DFT results

Within r²SCAN+rVV10 with HSE06 band edges, Pmc21 AlGaN2(010) [wurtzite (10-10)] on P42/mnm MnF2(100) is found to have a valence offset (film less substrate) of -0.44 eV and a conduction offset (film less substrate) of -0.87 eV.